Simulation summary

When the LaOCl(001) [P4/nmm]/Ba2BiSbO6(01-12) [R-3] interface is calculated with r²SCAN+rVV10, the shortest distance across is 3.21 Å.
When lithium calcium germanate in #121 (600 K) is calculated with DFT (r2SCAN), the median free path (heat carriers) is 7.8 nm, the median speed (heat carriers) is 3.6 km/s and the median lifetime (heat carriers) is 1.9 ps.
We ran DD-RSH-CAM on a vacant Te site in ordered Sn0.25Ge0.75Te in #31 (2a site at (0, 0.75, 0.03)) (remark: further charges may be stable; By its imaginary polar vibration the perfect crystal would distort at 0 K, and these numbers are for the undistorted form) and found that its transition level below conduction band (+2/0) is 0.50 eV.
We ran DFT (r2SCAN) on Nb2NiPd in #123 and found that its wavelength (dip in reflectance) is 450 nm and its reflectance (dip in reflectance) is 51 %.
We ran r²SCAN+rVV10 and PBEsol+U on BaCaMnTe3 in Cmcm and found that its highest polar longitudinal frequency is 224 cm-1.
We ran evGW@r²SCAN on C3H5NTe2 in #2 (external pressure of 2 GPa) and found that its theoretical band gap is 3.77 eV.
When Ba2TaNb4O9 in P4/mmm is calculated with DFT (r2SCAN), the shear modulus is 117 GPa, the Young's modulus is 293 GPa, the Poisson ratio is 0.25, the density is 7.54 g/cm³, the hydrostatic bulk modulus is 192 GPa and the universal anisotropy index is 0.22.
When a (10-11)-oriented surface of Ti2CN in #166 (half a layer of Ti termination above N) is calculated with DFT (r2SCAN), the work function is 2.20 eV.